| Formula | Space group | Theory | Result |
|---|---|---|---|
| Sr3InO | Pm-3m | optB88-vdW | volume of the unit cell (Z = 1) 139.5 Å³ |
| 1T-SiTe2 | P-3m1 | r2SCAN+rVV10 | cell volume 83.73 Å³; number of atoms in the cell 3 |
| GeSi3C3Sn | R3m | SevenNet-0 (machine-learned potential) | unit-cell volume (hexagonal axes, 24 atoms) 338.1 Å³ |
| InAgTeSe | I212121 | r2SCAN+rVV10 | volume of the unit cell (16 atoms) 487.8 Å³ |
| KFr3Br2Cl2 | Cmmm | PET-MAD-S 1.6+D3(BJ) (machine-learned potential) | volume of the unit cell 697.3 Å³; number of formula units Z 2; volume per atom 43.58 Å³ |
| CSi5 | P3m1 | PBEsol | cell volume 99.47 Å³; number of formula units Z 1; volume per atom 16.58 Å³ |
| FeLa3O6 | Cmc21 | PBE+U | volume of the unit cell 644.0 Å³; number of atoms in the cell 40; volume per atom 16.10 Å³ |
| C16H16S2 | P21/c | r2SCAN+rVV10 | conventional cell volume (Z = 2) 668.4 Å³ |
| NbS2 | R-3m | LDA | unit cell volume (hexagonal axes, Z = 3) 166.9 Å³; volume per atom 18.55 Å³ |
| MnSiP | Cmce | PBE | volume of the unit cell (Z = 16) 595.2 Å³; volume per atom 12.40 Å³ |
| SnPb2S3 | I4/mmm | r²SCAN | unit cell volume 312.0 Å³; number of formula units Z 2 |
| Mg2CdO3 | P3m1 | PBEsol | unit-cell volume (6 atoms) 79.45 Å³ |
| NiIr4Y5 | P4/mmm | r²SCAN | unit cell volume 197.9 Å³; number of atoms in the cell 10 |
| Co9WVTi | R3m | PET-OMat-S (machine-learned potential) | volume of the conventional unit cell (hexagonal axes) 406.8 Å³; number of formula units Z 3 |
| Pd3CoGeSi3 | Pm | LDA | cell volume (8 atoms) 110.6 Å³; volume per atom 13.83 Å³ |
| ordered W0.5Mo0.5Ru | Pmm2 | r²SCAN | unit cell volume 58.92 Å³; number of atoms in the cell 4 |